{"formula": "triclinic TlZn₈Te₆Se₃", "sg": "P1, no. 1", "xc": "r2SCAN+rVV10", "unit-cell volume [Å³]": 977.8, "number of formula units Z": 2, "volume per atom [Å³]": 27.16}